Simulation summary

## SrTh₂N₂F₄ (P4/nmm)
r²SCAN results
volume of the conventional unit cell (Z = 2): 289.3 Å³
volume per atom: 16.07 Å³

## Sc6Zr3Ru4Cd2Zn3 (P-3m1)
r²SCAN+rVV10 results
conventional cell volume (18 atoms): 328.1 Å³